Calculated properties

compound & symmetry & case & method & remark & result \\
\hline
6H-ZnSe & P63mc & electrons & r²SCAN+SOC & - & Seebeck coefficient α for a doping density of 1e+18/cm³ at 300 K -233 uV/K; Seebeck coefficient α for a doping density of 1e+19/cm³ at 300 K -79 uV/K \\
tetragonal Sr2Ca2SbAsO & I4mm & - & r²SCAN+rVV10 & - & highest phonon frequency ω_max 421 1/cm; frequency of the highest longitudinal optical (LO) mode at the Γ point 387 1/cm; mean phonon frequency 166 1/cm; Debye temp. (from avg. phonon frequency) 319 K; largest gap in the vibrational density of states (VDOS) 0 1/cm; vibrational zero-point energy 30.9 meV atom⁻¹ \\
NiAuSn2 & P-3m1 & - & DFT-r2SCAN & - & G-modulus 40.0 GPa; modulus of elasticity 107 GPa; Poisson ratio (ν) 0.34; crystal density 10.5 g/cm3; bulk modulus B 110 GPa; universal anisotropy index A^U 0.73 \\
triclinic Te2O3F2 & P-1 & O-site N, most favourable growth environment for this defect, position 2i, (x, y, z) = (0.39, 0.15, 0.07) & r²SCAN+rVV10 with HSE06 band edges & further charges may be stable & defect formation energy at the valence band maximum (q = +1) 2.33 eV; defect formation energy at the valence band maximum (q = 0) 3.51 eV; defect formation energy at the valence band maximum (q = -1) 4.99 eV \\
Ca5ZnIn4 & P4/mmm & - & DFT-PBEsol & - & electronic density of states near the Fermi level (within about 0.2 eV) 0.481 states/eV per atom; Voigt–Reuss–Hill shear modulus 18.65 GPa; VRH-averaged elastic modulus E 48.11 GPa; stiffness matrix element C11 49.57 GPa; stiffness matrix element C12 27.27 GPa; stiffness matrix element C13 36.47 GPa \\
a-Sr0.8Hf0.2O1.2/4H-SiC interface & - & - & r²SCAN with hybrid band edges & a learned potential made the glass; this method failed a lab check: barrier for electrons & electron tunneling barrier -0.286 eV \\
rhombohedral NaSr3TaO6 & R-3c & - & DFT-r2SCAN & - & electron band mass 1.20 m0 \\
monoclinic Bi2InS4I & C2/m & - & WC & - & electron band mass 0.35 m0 \\
monoclinic CaIn4Bi2 & C2/m & - & DFT-PBEsol & - & V/N 27 Å^3/atom \\
rhombohedral HgInPSe & R3m & - & r²SCAN+SOC & - & V/N 27 Å^3/atom \\
Pt2Cu2ZnGa2 & C2/m & - & DFT-r2SCAN & - & imaginary part of the dielectric constant due to interband transitions at 0.5 eV 70; imaginary part of the dielectric constant due to interband transitions at 0.75 eV 47; imaginary part of the dielectric constant due to interband transitions at 1 eV 29; imaginary part of the dielectric constant due to interband transitions at 1.25 eV 21; imaginary part of the dielectric constant due to interband transitions at 1.5 eV 18; imaginary part of the dielectric constant due to interband transitions at 2 eV 14 \\
tetragonal SrSn3Te4 & P4/mmm & - & r²SCAN+rVV10 & - & ΔE_hull 28 meV atom⁻¹; E_coh per atom 3.49 eV per atom; crystal density 5.96 g/cm3; formation enthalpy with spin-orbit coupling -0.682 eV per atom \\
orthorhombic MgCd2ZnTe4 & Pmm2 & - & PBEsol+U & - & V/N 32 Å^3/atom \\
SnS on Sb2Te3 & - & - & r²SCAN+rVV10 with HSE06 band edges & - & Ec(SnS) - Ec(Sb2Te3) 1.406 eV \\
Li3NbO4 & P2/c & Li vacancy, site 2f at 0.5 0.87 0.25 & r²SCAN with HSE06 band edges & further charges may be stable & emission linewidth at 300 K for electron capture by the 0 charge state 0.81 eV \\
tetragonal Ca2ZrPt3Ge4 & P-4m2 & - & DFT-r2SCAN & - & size of the Zr NMR quadrupolar coupling CQ 10.4 MHz; highest ν_NQR(Zr) 3.13 MHz \\
PuOI & P4/nmm & - & r²SCAN+rVV10 & - & first-neighbor distance r(Pu–O) 2.33 angstrom; first-neighbor distance r(Pu–I) 3.39 angstrom \\
monoclinic NiTi4S8 & C2/m & (001)-oriented surface, top layer 2 S, then NiTi2 & DFT-r2SCAN & - & work function 5.2 eV \\
Os(0001)/Mo-ended MoC(0001) interface & - & - & r²SCAN+rVV10 & - & ideal work of separation (W_sep) 5.83 J m-2; work of adhesion (capped at twice the metal surface energy) 5.83 J m-2; contact angle 53.2 °; separation between the metal and substrate slabs 2.27 angstrom \\
rhombohedral ZnAlSbTe & R3m & - & r²SCAN+rVV10 & - & G-modulus 29 GPa; modulus of elasticity 73 GPa \\
monoclinic K3La2CeO6 & C2/m & - & r²SCAN+U & - & energy separation to the next valence band of the same spin 2.92 eV; energy offset to the valence-band maximum of the other spin channel 2.95 eV \\
orthorhombic Sr2GaTiS5 & Cmc21 & - & DFT-r2SCAN & - & V/N 22 Å^3/atom \\
CsCuS & Cmcm & - & r²SCAN+SOC & - & spin-splitting energy ΔE (VB) 0.00 meV; valence-band spin-splitting constant 0.00 eV Å; conduction-band spin splitting 0.00 meV; spin-splitting parameter α of the conduction band 0.00 eV Å \\
tetragonal Be2ZrGeN4 & I-42m & (114)-oriented surface & DFT-r2SCAN & may be polar & E_surf 2.0 J m-2 \\
monoclinic Cs2Pa3O8 & C2/m & - & DFT-r2SCAN & - & Fermi-level DOS including spin-orbit effects 0.55 per eV per atom \\
tetragonal Zn2SnGeN4 & I-4 & [001] axis strained uniaxially by +1% & PBEsol0+SOC & - & computed bandgap 2.6 eV \\
orthorhombic MnSiN2 & Pna21 & - & r²SCAN and HSE06 & signs depend on the cell's orientation & piezoelectric tensor component e15 -0.31 C/m²; piezoelectric tensor component e24 -0.23 C/m²; piezoelectric tensor component e31 -0.42 C/m²; piezoelectric tensor component e32 -0.54 C/m²; piezoelectric tensor component e33 0.69 C/m² \\
AlTeSe4 & P2/m & - & r²SCAN+rVV10 & - & mean atoms-in-molecules (AIM) charge on Al 2.23 e; mean atoms-in-molecules (AIM) charge on Te 0.92 e; mean atoms-in-molecules (AIM) charge on Se -0.79 e \\
rhombohedral TlGaF6 & R-3 & - & DFT-r2SCAN & - & stiffness matrix element C33 84.07 GPa; stiffness matrix element C44 45.17 GPa; VRH Poisson's ratio 0.211; isotropic aggregate VP 3.330 km s⁻¹; transverse elastic wave velocity in the polycrystal 2.014 km s⁻¹; Debye temperature ΘD from the average sound velocity 280.0 K \\
monoclinic Ba2GaAsN & P21/m & - & r²SCAN+rVV10 & metallic, and in good metals electrons carry most of the heat & bulk/shear modulus ratio 2.02; longitudinal speed of sound 3.78 km s⁻¹; S-wave velocity VS 2.06 km s⁻¹; vm 2.30 km s⁻¹; Debye temperature 231 K; minimum lattice thermal conductivity 0.50 W/m-K \\
rhombohedral ordered Hf0.75Ti0.25N & R-3m & - & DFT-r2SCAN & - & C11 498 GPa; C12 144 GPa; C13 187 GPa; C33 463 GPa; C44 205 GPa; C14 -42.8 GPa \\
orthorhombic YPtMn & Pmma & - & PBEsol+DMFT & not the ground state & largest lasting magnetic moment of any d shell in the paramagnetic regime 2.041 Bohr magnetons; maximum equal-time d-shell moment 2.724 Bohr magnetons \\